Calculated properties

crystal  space group  functional  result
BiPuCl₆  R3̄  r²SCAN+rVV10  dNN(Bi–Cl) 2.72 Å; dNN(Pu–Cl) 2.72 Å
C₄H₄BrN₂NaO₃  C2/c  r²SCAN+rVV10  dNN(N–H) 1.03 Å; dNN(C–H) 1.09 Å; dNN(C–O) 1.21 Å; dNN(H–Br) 2.32 Å; dNN(Na–O) 2.32 Å
Rb₂BiCu₃F₁₂  R3̄m  DFT-r2SCAN  dNN(Cu–F) 1.90 Å; dNN(Bi–F) 2.35 Å; dNN(Rb–F) 2.80 Å
AgMg2Nb2O8  P-1  DFT-r2SCAN  dNN(Nb–O) 1.80 Å; dNN(Mg–O) 1.99 Å; dNN(Ag–O) 2.10 Å
Eu₂TiF₈  C2/m  DFT-r2SCAN  dNN(Ti–F) 1.87 Å; dNN(Eu–F) 2.37 Å
TaZnAl₄  Pmmm  DFT-r2SCAN  dNN(Al–Al) 2.70 Å; dNN(Zn–Al) 2.72 Å; dNN(Ta–Al) 2.76 Å
MgInCrO₄  P4₁22  r²SCAN+U  dNN(Cr–O) 1.99 Å; dNN(In–O) 2.05 Å; dNN(Mg–O) 2.07 Å
PdPtSi2  P21/m  DFT-r2SCAN  dNN(Pd–Si) 2.42 Å; dNN(Pt–Si) 2.43 Å
MgZrIn  Amm2  DFT-r2SCAN  dNN(Mg–In) 2.97 Å; dNN(Zr–In) 3.01 Å
Y₅RuAg₂  Pbam  DFT-r2SCAN  dNN(Y–Ru) 2.63 Å; dNN(Y–Ag) 3.00 Å
Ba3Au2As4  C2/m  r²SCAN+rVV10  dNN(Au–As) 2.54 Å; dNN(As–As) 2.56 Å; dNN(Ba–As) 3.33 Å
TaNbCrRu  P4mm  DFT-r2SCAN  dNN(Nb–Cr) 2.66 Å; dNN(Ta–Cr) 2.67 Å; dNN(Ta–Ru) 2.73 Å
EuPtGe  P2₁3  DFT-r2SCAN  dNN(Pt–Ge) 2.39 Å; dNN(Eu–Pt) 3.25 Å
RaSeCl  Immm  r²SCAN+rVV10  dNN(Se–Se) 2.42 Å; dNN(Ra–Cl) 3.20 Å
LiUPuSe4  Imma  r²SCAN+rVV10  dNN(Li–Se) 2.64 Å; dNN(U–Se) 2.83 Å; dNN(Pu–Se) 2.90 Å
Sr2Pd3AuAl4  P-4m2  DFT-r2SCAN  dNN(Pd–Al) 2.56 Å; dNN(Au–Al) 2.57 Å; dNN(Sr–Pd) 3.36 Å
NiSbO₄  I4₁md  r²SCAN+U  dNN(Ni–O) 1.91 Å; dNN(Sb–O) 1.97 Å
RuIrCuSi  F4̄3m  DFT-r2SCAN  dNN(Ir–Cu) 2.54 Å; dNN(Ru–Cu) 2.54 Å; dNN(Ru–Si) 2.54 Å
Tm₅Co₄Ge₁₀  P4/mbm  DFT-r2SCAN  dNN(Co–Ge) 2.30 Å; dNN(Tm–Ge) 2.81 Å
CaBi₆O₄(PO₄)₄  P1̄  DFT-r2SCAN  dNN(P–O) 1.54 Å; dNN(Bi–O) 2.11 Å; dNN(Ca–O) 2.39 Å
Cu₃SbTe₄  I4̄2m  r²SCAN+rVV10  dNN(Cu–Te) 2.54 Å; dNN(Sb–Te) 2.83 Å
Ba3Pd2Sb3  Cmcm  r²SCAN+rVV10  dNN(Pd–Sb) 2.70 Å; dNN(Ba–Pd) 3.35 Å; dNN(Ba–Sb) 3.42 Å
Cu₂F₅  C2/c  DFT-r2SCAN  dNN(Cu–F) 1.86 Å
Ca2GaTaO6  P21/c  DFT-r2SCAN  dNN(Ga–O) 1.98 Å; dNN(Ta–O) 1.98 Å; dNN(Ca–O) 2.34 Å